## YPd₂Ga₅ in Immm, #71
r2SCAN results
interband ε2 (0.5 eV): 47
interband ε2 (0.75 eV): 43
interband ε2 (1 eV): 31
interband ε2 (1.25 eV): 30
interband ε2 (1.5 eV): 29
interband ε2 (2 eV): 28

## KSb(CO₃)₂ in C2/c, #15
HSE06 results
calculated band gap: 5.8 eV

## NiGe2 in Fm-3m
r2SCAN results
reflectance (450 nm): 60 %
reflectance (550 nm): 67 %
reflectance (633 nm): 55 %
reflectance (650 nm): 54 %

## La₃InO₆ in Cmc2₁, #36, Cu interstitial defect
the study of a defect (r2SCAN, against HSE06's band edges) results
defect's formation energy in mid-gap, under the growth that favours it: 1.35 eV
interstitial's formation energy in mid-gap, from its element: 1.35 eV